compound; symmetry; functional; remark; total spin moment per formula unit [μB]
Ga4Fe4Y3; #217; HSE12; another spin order may be lower; 10.74
WAl2O6; #162; r2SCAN; -; 0.00
HfSrO3; #148; PBE0; -; 0.00
MnPtO4; #65; r2SCAN; -; 3.17
MoZnO4; #2; HSE06; -; 0.00
KSr5Mn6O18; P63/mcm; r2SCAN; -; 0.00
LaMnMg2; P4/mmm; LAK; another spin order may be lower; 4.17
NiY2Si3; #70; r2SCAN; -; 0.00
Ni2SiO4; Fd-3m; optB88-vdW; other calculations of this phase find no net moment; 4.00
CoCe2Ge; #11; r2SCAN; -; 1.1
NiAs-type MnSb; P63/mmc; r2SCAN; -; 3.7
Mn2(SO4)3; C2; r²SCAN+U; the magnetic order is undecided; 8.00